Calculated properties

Calculations on Ba3Pd2Zn2 in Immm, No. 71 with r²SCAN (remark: metallic, and in good metals electrons carry most of the heat) yield an electronic thermal conductivity by Wiedemann Franz at 300 K of 13 W/(m K), a bulk over shear modulus of 2.29, a longitudinal sound speed of 2.74 km/s, a transverse sound speed of 1.44 km/s, a mean sound speed of 1.61 km/s, a Debye temperature of 154 K and a minimum lattice thermal conductivity of 0.32 W/(m K).

Calculations on C18H20N6O6 in P-1, No. 2 with r2SCAN+rVV10 yield a hole mass (at 6° from [1−11]) of 4.8 m_e and a hole mass (at 4° from [1−1−1]) of 7.3 m_e.